Crystal, Symmetry, Theory, Bulk elastic modulus [GPa]
tetragonal AgCuZn2, I4/mmm, PBEsol, 124
C18H10F12I2N2, P-1, r²SCAN+rVV10, 14
orthorhombic Ge2K2O6Zn, C222_1, r²SCAN, 49
Rh2InAs, P21/c, r²SCAN+rVV10, 151
Na4GaI5, C2/m, PET-MAD-S 1.6 (machine-learned potential), 17
In2Ta3S6, R32, r²SCAN+rVV10, 40
orthorhombic CdLa2N, Cmcm, r²SCAN, 63
trigonal F6GeLiNa, P312, PET-MAD-S 1.6 (machine-learned potential), 39
tetragonal NNiPSr, P4/nmm, r²SCAN, 119
orthorhombic BiMg6Zr, Amm2, r²SCAN, 49
orthorhombic CuP3Si2, Imm2, SOGGA, 109
orthorhombic MgPt2Sr2, Immm, r²SCAN, 64
monoclinic AsAuLa4Se2, P2/m, r²SCAN+rVV10, 70
hexagonal Bi5CsHf3, P6/mmm, r²SCAN, 25
orthorhombic CFe2SiTh, Cmcm, r²SCAN, 144
tetragonal Ag6CaSn2, P4/mmm, HSE06, 65
La6In2Al, P-62m, r²SCAN, 40
rhombohedral GeInTe3, R-3, r²SCAN, 19
orthorhombic ClCu2H3O3, Pnma, r²SCAN, 73
Cs3SbS3, P213, r²SCAN+rVV10, 15
trigonal KS2Sc, P-3m1, LDA, 59
YCuZrS4, Imma, r²SCAN, 75
cubic N4NbZr3, Pm-3m, r²SCAN, 276
monoclinic I4Zr, C2/c, r²SCAN+rVV10, 12
trigonal Mg3S6Te2Zn5, P3m1, PET-OMAD-S (machine-learned potential), 58
Sr2Ni4SnSi, P-3m1, r²SCAN, 76
La2SiO5, P21/c, r²SCAN+rVV10, 109
trigonal PbSn2Te3, P-3m1, PET-OMAD-S (machine-learned potential), 43
monoclinic GeMn2O6W, P2_1/c, r²SCAN+U, 214
Sn2Cr3S8, C2/m, MACE-MPA-0 (machine-learned potential), 55
monoclinic CdGe12Ni7O32, Cm, r²SCAN+U, 162
tetragonal As4MgSn2Zn, I-4, r²SCAN+rVV10, 60